{"formula": "tetragonal CrFMoO4", "sg": "P4/nmm, No. 129", "xc": "r2SCAN+U", "energy above hull [meV/atom]": 21, "density [g/cm³]": 4.18}
{"formula": "SrZnSi", "sg": "P63/mmc", "xc": "DFT-r2SCAN", "resistivity at 300 K [μΩ cm]": 74.0}
{"formula": "cubic Co4MoPt", "sg": "F-43m, No. 216", "case": "+2% isotropic strain within the (001) plane", "xc": "DFT-PBEsol", "energy relative to the unstrained cell [meV/atom]": 12.11, "mean in-plane stress, positive in tension [GPa]": 7.884}
{"formula": "rhombohedral Cr3O6V", "sg": "R3, No. 146", "xc": "r2SCAN+U", "largest atomic moment [μB]": 2.41, "magnetisation [T]": 0.12, "lead of parallel spins over the best other order [meV per magnetic atom]": -31}